First-principles data

Task: estimate the r2SCAN+U result for Ca2SnVO6 in P21/c (absolute temperature 300 K).
Answer: 50% thermal conductivity accumulation frequency 84 cm^-1 and 90% thermal conductivity accumulation frequency 224 cm^-1

Task: estimate the r2SCAN shifted to the HSE06 gap result for NaTmMo2O8 in I-4.
Answer: refractive index at 589 nm (E ⊥ c) 2.20 and n (E ∥ c, λ = 589 nm) 2.11

Task: estimate the r2SCAN with HSE06 band edges result for a zinc interstitial in α-Si3N4 (remark: further charges may be stable).
Answer: ZPL (e⁻ capture at q = +2) 3.41 eV, relaxation energy for electron capture in charge state +2 1.05 eV, ⟨ħω⟩ (e⁻ capture, initial q = +2) 64 meV, lower-bound Huang-Rhys factor for capture of an electron by the defect with charge +2 16.5, classical activation energy for non-radiative electron capture by a centre of charge +2 1.32 eV and peak photon energy emitted if electron capture by the +2 charge state is radiative 2.36 eV

Task: estimate the r2SCAN+rVV10 result for P63/mmc Ti2AlC(0001) on I-42d MgSiAs2(110).
Answer: minimum interfacial distance 2.50 angstrom and interfacial dipole energy 0.58 eV

Task: estimate the r2SCAN with HSE06 band edges result for aluminum incorporated on the zinc sublattice in Cu2ZnSiSe2S2 in C2 (Δμ at the growth limit of lowest defect ΔHf) (remark: further charges may be stable).
Answer: formation energy E_f of the defect with charge +1 for a Fermi level at the top of the valence band -0.09 eV and formation energy E_f of the defect with charge -1 for a Fermi level at the top of the valence band 3.84 eV

Q: What does PBE give for β-K2CrO4?
A: The ΔEf is -2.04 eV per atom.
As measured, it has a formation enthalpy of -1403.7 kJ/mol (298 K).

Q: What does r2SCAN+U give for LaTi4(PO4)6 in P1?
A: The absolute difference between majority- and minority-spin VBM energies is 2.86 eV and the energy separation between the spin-up and spin-down conduction band minima is 0.01 eV.

Task: estimate the r2SCAN with HSE06 band edges result for Sb3Hf on amorphous HfO2 (remark: a learned potential made the glass; doubtful).
Answer: Schottky barrier Φp 3.68 eV

Q: What does optB88-vdW give for Sn6SiC in P3m1?
A: The lowest optical-branch frequency at the BZ center (negative for an imaginary mode) is 26.52 cm^-1.

Task: estimate the r2SCAN+rVV10 result for Cs2Rb3KCl6 in C2/m.
Answer: unsigned quadrupole coupling constant (QCC) of K 0.639 MHz and highest-frequency K NQR line 0.331 MHz

Q: What does r2SCAN+rVV10 give for CaLaBiO in P4/nmm?
A: The NN Ca–O separation is 2.31 angstrom, the NN La–O separation is 2.49 angstrom and the NN Ca–Bi separation is 3.25 angstrom.

Task: estimate the r²SCAN result for the (010) surface of Rh6Zn5B in Immm (8.9 Å film).
Answer: surface energy σ 1.93 J/m^2